Calculated properties

2H-stannic sulfide, Sᵢ by r²SCAN+rVV10 with HSE06 band edges => ZPL of the conduction-band-to-defect transition (initial charge state +1) 1.37 eV, lattice relaxation energy for electron capture by the +1 charge state 0.30 eV, ⟨ħω⟩ (e⁻ capture, initial q = +1) 31 meV, lower bound on the Huang–Rhys factor S for electron capture in charge state +1 9.5, configuration-coordinate crossing-point barrier for electron capture by the +1 charge state 0.97 eV, luminescence peak if a centre of charge +1 captures an electron radiatively 1.07 eV
lithium barium rhenium nitride (LiBa₂ReN₄) (space group No. 11), Nᵢ by r²SCAN with HSE06 band edges => ZPL of the conduction-band-to-defect transition (initial charge state +1) 1.54 eV, lattice relaxation energy for electron capture by the +1 charge state 0.65 eV, ⟨ħω⟩ (e⁻ capture, initial q = +1) 92 meV, configuration-coordinate crossing-point barrier for electron capture by the +1 charge state 0.31 eV, luminescence peak if a centre of charge +1 captures an electron radiatively 0.89 eV, full width at half maximum of the emission band at 300 K for electron capture at charge +1 0.59 eV
CdZnGe2P4 (space group I-4), interstitial H by r²SCAN with HSE06 band edges => ZPL energy for hole capture by the -1 charge state 0.94 eV, reorganization energy for hole capture by the q = -1 defect 0.26 eV, avg. phonon energy (h⁺ capture at q = -1) 34 meV, lower-bound Huang-Rhys factor for capture of a hole by the defect with charge -1 7.7, classical barrier height Eb for nonradiative h⁺ capture at q = -1 0.44 eV, emission peak energy for radiative hole capture in charge state -1 0.68 eV
Li2CdSiS4 (space group Pmn21), S vacancy, site 4b at 0.22 0.83 0.88 by r²SCAN with HSE06 band edges (remark: further charges may be stable) => ZPL of the conduction-band-to-defect transition (initial charge state +1) 2.20 eV, lattice relaxation energy for electron capture by the +1 charge state 1.42 eV, ⟨ħω⟩ (e⁻ capture, initial q = +1) 28 meV, configuration-coordinate crossing-point barrier for electron capture by the +1 charge state 0.11 eV, luminescence peak if a centre of charge +1 captures an electron radiatively 0.78 eV, full width at half maximum of the emission band at 300 K for electron capture at charge +1 0.67 eV